## Rb₂YF₅ (space group Cmcm)
TASK results
computed Eg^dir − Eg (TASK): 0.05 eV

## Li₂ThN₂ (space group P3̄m1)
TASK results
computed Eg^dir − Eg (TASK): 0.17 eV

## Li₄SnS₄ (space group I4̄)
TASK results
computed Eg^dir − Eg (TASK): 0.09 eV

## HgSc₂Se₄ (space group Fd3̄m)
TASK results
computed Eg^dir − Eg (TASK): 0.00 eV

## Li₂ScTa₂N₅ (space group C2/m)
TASK results
computed Eg^dir − Eg (TASK): 0.18 eV

## Na₂Li₄Br₃Cl₃ (space group P4mm)
TASK results
computed Eg^dir − Eg (TASK): 0.04 eV

## Hg2CdCl6 (space group P-31m)
TASK results
computed Eg^dir − Eg (TASK): 0.22 eV

## RbIn₃Br₄ (space group P1̄)
TASK results
computed Eg^dir − Eg (TASK): 0.05 eV